Computed values

monoclinic ZrO2 (P21/c), Hf on Zr's site next to interstitial O; r2SCAN; binding energy (positive if they attract) (Hf_Zr(0) + O_i(+2) → Hf_Zr–O_i(+2)): 0.00 eV; binding energy (positive if they attract) (Hf_Zr(0) + O_i(0) → Hf_Zr–O_i(0)): -0.04 eV; binding energy (positive if they attract) (Hf_Zr(0) + O_i(-2) → Hf_Zr–O_i(-2)): 0.00 eV